PET-OMAD-S (machine-learned potential) gives In4AlP2Sb3 in C2 a unit cell volume of 584.9 Å³, a number of atoms in the cell of 20 and a volume per atom of 29.25 Å³. PET-OMat-S (machine-learned potential) gives intermetallic CrPt5 in Cmmm, #65 a unit cell volume (12 atoms) of 180.8 Å³ and a volume per atom of 15.07 Å³. DFT (r2SCAN) predicts that HfMo3O6 (hafnium molybdenum oxide) in P2/m, #10 has a unit cell volume of 738.6 Å³ and a number of atoms in the cell of 60. PET-MAD-S 1.6 (machine-learned potential) predicts that Ca3Ag2F8 (calcium silver fluoride) in P2/m, #10 has a unit cell volume of 235.0 Å³ and a number of formula units Z of 1. DFT (PBE) gives cubic Ag2O a unit cell volume of 111.4 Å³ and a number of formula units Z of 2. DFT (PBEsol) gives intermetallic La4NiBi2 in I-42d, #122 a unit cell volume (Z = 4) of 846.7 Å³. hybrid DFT (HSE06) gives Ti3Ta3GeSi2 in P-62m a unit cell volume of 141.9 Å³ and a number of atoms in the cell of 9. r²SCAN+rVV10 gives Zr8Pd5Pt3Sn2Ge2Si4 in Cm a unit cell volume of 933.6 Å³ and a number of atoms in the cell of 48.